DFT results

compound & functional & remark & static dielectric constant \\
\hline
non-crystalline silicon-nitrogen-oxygen-hydrogen (43 at.% Si, 40 at.% N, 7 at.% O and 10 at.% H, mass density 2.879 g cm⁻³) & r²SCAN & a learned potential made the glass & 9.27 \\
non-crystalline Al$_{23.1}$B$_{18.1}$O$_{52.9}$N$_{5.9}$ & r²SCAN & a learned potential made the glass & 6.211 \\
non-crystalline Hf-Si-La-O (cation ratio Hf:Si:La = 46:39:15) & r²SCAN & a learned potential made the glass & 11.855 \\
amorphous Al51Si27Hf11Ta11 oxide & r²SCAN & a learned potential made the glass & 8.133 \\
amorphous Ge10Sb5Se66Te19 & r²SCAN & a learned potential made the glass & 14.089 \\
non-crystalline Si-B-Ca-O (cation ratio Si:B:Ca = 72:22:6) & r²SCAN & a learned potential made the glass & 4.16 \\
amorphous Ta80Si12Zn8 oxide & r²SCAN & a learned potential made the glass & 17.185 \\
non-crystalline Si-Ti-Ca-B-O (cation ratio Si:Ti:Ca:B = 56:21:13:10) & r²SCAN & a learned potential made the glass & 7.331 \\
non-crystalline Al$_{20.9}$Si$_{18.5}$O$_{44.8}$N$_{15.7}$ & r²SCAN & a learned potential made the glass & 7.44 \\
non-crystalline Si$_{24.8}$La$_{7.8}$Al$_{4.5}$B$_{4.1}$O$_{27.6}$N$_{31.1}$ & r²SCAN & a learned potential made the glass & 11.165 \\